Calculated properties

Calculations on the dysprosium copper silicide DyCu2Si2 (No. 139) with r2SCAN (remark: 4f moments left out) yield a net magnetic moment μ of 0.00 μ_B/atom.
With HSE06+D3, we obtain for Rb<sub>2</sub>PbO<sub>3</sub> (rubidium lead oxide) (Cmc2<sub>1</sub>) a net magnetic moment μ of 0.00 μ_B/atom.
With HSE06, we obtain for Ti<sub>4</sub>Al<sub>2</sub>CO (P-3m1) a net magnetic moment μ of 0.03 μ_B/atom.
Calculations on Ti<sub>4</sub>CoAg intermetallic (P4/mmm) with r2SCAN yield a net magnetic moment μ of 0.09 μ_B/atom.
With r2SCAN, we obtain for Na<sub>2</sub>Cu<sub>5</sub>Si<sub>4</sub>O<sub>14</sub> (P-1) a net magnetic moment μ of 0.00 μ_B/atom.
With PBEsol, we obtain for Ba<sub>2</sub>SrRe<sub>2</sub>O<sub>8</sub> (barium strontium rhenium oxide) (R-3m) (remark: not the ground state) a net magnetic moment μ of 0.31 μ_B/atom.
Calculations on perovskite europium manganite with revPBE yield a net magnetic moment μ of 0.60 μ_B/atom.
With r2SCAN+SOC, we obtain for Ba2ErNbO6 (Fm-3m) a net magnetic moment μ of 0.30 μ_B/atom.
With r2SCAN, we obtain for Fe<sub>2</sub>Ga<sub>3</sub>Al<sub>5</sub> intermetallic (P4/nmm) a net magnetic moment μ of 0.00 μ_B/atom.
With r2SCAN, we obtain for Pd<sub>4</sub>PtAu intermetallic (P4/mmm) a net magnetic moment μ of 0.27 μ_B/atom.
Calculations on RbEuBi intermetallic (P4/nmm) with r2SCAN+rVV10 yield a net magnetic moment μ of 2.33 μ_B/atom.
With r2SCAN, we obtain for K4BaNb5O15 (C2/m) a net magnetic moment μ of 0.00 μ_B/atom.
Calculations on Al<sub>2</sub>SiSe (R32) with HSE06 yield a net magnetic moment μ of 0.00 μ_B/atom.
Calculations on Pd8In2Te (P4/mmm) with r2SCAN yield a net magnetic moment μ of 0.00 μ_B/atom.
With r2SCAN, we obtain for CuZn<sub>2</sub>WO<sub>6</sub> (copper zinc tungsten oxide) (P2<sub>1</sub>/c) a net magnetic moment μ of 0.00 μ_B/atom.
Calculations on Sc<sub>16</sub>O<sub>15</sub> (scandium oxide) (R-3m) with r2SCAN yield a net magnetic moment μ of 0.00 μ_B/atom.